Calculated properties

Calculations on GeSbS [Pnna, orthorhombic] with r²SCAN+rVV10 yield a Pugh's ductility index (B/G) of 1.94, a longitudinal elastic wave velocity (v_l) of 2.88 km s⁻¹, a transverse sound velocity of 1.59 km s⁻¹, an average acoustic velocity of 1.77 km s⁻¹, a Debye temperature θ_D of 172 K and a minimum lattice thermal conductivity of 0.36 W m-1 K-1.